r2SCAN meta-GGA gives SrCaRuO4 [I4mm, No. 107] a cell volume (14 atoms) of 184.1 Å³. DFT-LDA predicts that MgNi3 [P63/mmc, No. 194] has a cell volume of 90.25 Å³ and a number of atoms in the cell of 8. DFT (PBEsol) gives B3As2Bi [P3m1] a cell volume (Z = 1) of 94.25 Å³ and a volume per atom of 15.71 Å³. r2SCAN meta-GGA predicts that In5GaN3PAs2 [Cm, No. 8] has a cell volume of 485.9 Å³ and a number of atoms in the cell of 24. r2SCAN+rVV10 gives Cs2PuSe2Cl2 [I4/mmm, No. 139] a cell volume of 523.0 Å³ and a number of atoms in the cell of 14. r2SCAN meta-GGA gives Y3C [Immm, No. 71] a cell volume (8 atoms) of 207.0 Å³. rigid-ion Morse (force field) predicts that zinc(II) oxide [F-43m, No. 216] has a cell volume (8 atoms) of 93.27 Å³. HSE12s predicts that In2Ga2AsSb3 [P3m1, No. 156] has a cell volume (8 atoms) of 243.8 Å³. PET-OMAD-S+D3(BJ) (machine-learned potential) gives Mg2Hg3Zn3Se8 [P3m1, No. 156] a cell volume of 397.0 Å³, a number of formula units Z of 1 and a volume per atom of 24.81 Å³. r2SCAN meta-GGA predicts that SrNi5 [P6/mmm, No. 191] has a cell volume (Z = 1) of 84.90 Å³. r2SCAN meta-GGA gives Zn2Al2TaN5 [Cc, No. 9] a cell volume (40 atoms) of 464.8 Å³. r2SCAN meta-GGA predicts that Ni3Ru2 [Cmcm] has a cell volume (Z = 4) of 236.4 Å³. PET-OMat-S (machine-learned potential) gives Co2Pt2Ni4SiGe3 [I4mm, No. 107] a cell volume of 309.8 Å³ and a number of formula units Z of 2. optB88-vdW predicts that BaTaO3 [Pm-3m, No. 221] has a cell volume (Z = 1) of 69.69 Å³. r2SCAN meta-GGA predicts that Y3Ge2 [P4/mbm, No. 127] has a cell volume of 244.9 Å³ and a number of atoms in the cell of 10. r2SCAN meta-GGA gives Pt4Au3In [P4/mmm, No. 123] a cell volume of 132.6 Å³ and a number of atoms in the cell of 8. DFT (PBEsol) predicts that CdMg2Se3 [Immm] has a cell volume (12 atoms) of 252.3 Å³. HSE06+D3 gives SnSSe [Pmc21, No. 26] a cell volume (Z = 4) of 301.1 Å³. r2SCAN meta-GGA gives sodium cuprate(III) [C2/m, No. 12] a cell volume of 90.64 Å³ and a number of atoms in the cell of 8. AM05 gives In3Sb2As [I4/mmm, No. 139] a cell volume (12 atoms) of 311.6 Å³ and a volume per atom of 25.96 Å³. DFT (PBE) predicts that Ba3PbN [Pm-3m, No. 221] has a cell volume of 173.5 Å³ and a number of atoms in the cell of 5. r2SCAN+SOC predicts that Ti2S [P63/mmc, No. 194] has a cell volume of 96.34 Å³, a number of formula units Z of 2 and a volume per atom of 16.06 Å³. r2SCAN meta-GGA predicts that Al3BC [P3m1, No. 156] has a cell volume (5 atoms) of 61.45 Å³. BLYP predicts that Ba3ZnSb2O9 [P63/mmc, No. 194] has a cell volume (30 atoms) of 464.4 Å³.